DFT results

Calculations on TmN (Fm-3m) with MACE-MPA-0 (machine-learned potential) yield a unit-cell volume (Z = 4) of 110.9 Å³.
Calculations on CsPbF3 (No. 160) with r2SCAN+rVV10 yield a unit-cell volume (hexagonal axes, 15 atoms) of 327.3 Å³ and a volume per atom of 21.82 Å³.
With r2SCAN, we obtain for Ba2YAlO5 (P21/m) a unit-cell volume (Z = 2) of 289.3 Å³.
With r2SCAN+rVV10, we obtain for C16H10BrNO3 (No. 2) a unit-cell volume of 624.3 Å³ and a number of formula units Z of 2.